Simulation summary

Within r2SCAN, Ag2CdSnTe4 [I-42m] is found to have a cell volume of 543.4 Å³ and a number of formula units Z of 2.
Within r2SCAN, Sc4Pt2AuZn [R-3m] is found to have a cell volume (hexagonal axes, Z = 3) of 439.0 Å³.
Within PBEsol, Co2Pt3Cu7 [Cmmm] is found to have a cell volume of 293.7 Å³ and a number of atoms in the cell of 24.
Cu2Pb2PBi3 [C2] was studied in r2SCAN, where its cell volume (16 atoms) equals 480.4 Å³.
Within r2SCAN, Ag5Li [Pmmm] is found to have a cell volume of 101.3 Å³ and a number of formula units Z of 1.
BaCdZn [P63/mmc] was studied in r2SCAN, where its cell volume equals 186.3 Å³ and its number of formula units Z equals 2.
HfSiC2 [P63mc] was studied in PET-MAD-S 1.6 (machine-learned potential), where its cell volume equals 104.9 Å³ and its number of formula units Z equals 2.
Within rSCAN, SiC [Iba2] is found to have a cell volume (16 atoms) of 159.9 Å³ and a volume per atom of 9.992 Å³.
Within r2SCAN, FeP4 [C2221] is found to have a cell volume of 281.6 Å³, a number of atoms in the cell of 20 and a volume per atom of 14.08 Å³.
Within r2SCAN, Ti4MoNi3 [Cmcm] is found to have a cell volume of 893.4 Å³ and a number of atoms in the cell of 64.
Within MACE-MPA-0 (machine-learned potential), BaSrPt2O6 [Amm2] is found to have a cell volume (20 atoms) of 271.9 Å³ and a volume per atom of 13.59 Å³.
NbVTi2O8 [C222] was studied in r2SCAN, where its cell volume (Z = 2) equals 284.2 Å³ and its volume per atom equals 11.84 Å³.
Within MACE-MPA-0 (machine-learned potential), CaRu2S6 [P-31m] is found to have a cell volume (Z = 1) of 172.0 Å³.
Ba3Ti2SnO9 [P4/mmm] was studied in PBE, where its cell volume (Z = 1) equals 203.6 Å³ and its volume per atom equals 13.57 Å³.
Within PBE, AgBiGe2P4 [I-4] is found to have a cell volume (Z = 2) of 386.0 Å³ and a volume per atom of 24.12 Å³.
GaAlNAs [P3m1] was studied in MACE-MPA-0 (machine-learned potential), where its cell volume equals 64.72 Å³, its number of formula units Z equals 1 and its volume per atom equals 16.18 Å³.
FeSbSe [P21/c] was studied in r2SCAN+rVV10, where its cell volume equals 213.2 Å³, its number of formula units Z equals 4 and its volume per atom equals 17.77 Å³.
SrAgAuSnS4 [C2] was studied in r2SCAN, where its cell volume (16 atoms) equals 400.2 Å³.
Y6PoO12 [R-3] was studied in r2SCAN, where its cell volume (hexagonal axes) equals 794.6 Å³ and its number of atoms in the cell equals 57.
Sr2NiOsO6 [P4/mmm] was studied in PET-OMat-S (machine-learned potential), where its cell volume equals 126.7 Å³ and its number of formula units Z equals 1.
Within rev-vdW-DF2, NaGeCl3 [R3c] is found to have a cell volume (hexagonal axes, Z = 6) of 775.5 Å³ and a volume per atom of 25.85 Å³.
La3Co3Sb [P63/m] was studied in PBEsol, where its cell volume (14 atoms) equals 321.8 Å³.
V2CGe [R3m] was studied in SevenNet-0 (machine-learned potential), where its cell volume (hexagonal axes) equals 143.8 Å³ and its number of formula units Z equals 3.
Within r2SCAN+rVV10, CsKNiCl5 [Imm2] is found to have a cell volume (Z = 2) of 467.0 Å³.